| Compound | Symmetry | Theory | Result |
|---|---|---|---|
| CrCl2 (chromium dichloride) | C2/m | r²SCAN+U+rVV10 | barrier to sliding 0.92 meV/Å² |
| Ta2ZnF12 | R-3 | r²SCAN+D4 | barrier to sliding 1.32 meV/Å²; barrier to sliding, at the harder gap if there are two 1.32 meV/Å² |
| SnGe2Sb3 | C2/m | optB86b-vdW | barrier to sliding 7.48 meV/Å²; barrier to sliding, at the harder gap if there are two 7.48 meV/Å² |